formula	symmetry	functional	formation energy [eV/atom]
rhombohedral ordered Na0.5Li0.5SrCl3	R3	vdW-DF2	-2.52